DFT results

Recoil-free γ-ray resonance absorption by neptunium-237 in PuNpRb₂S₄ (space group No. 10) was studied in r2SCAN+rVV10, where its δIS (Np, rel. to NpAl₂) equals 21 mm/s.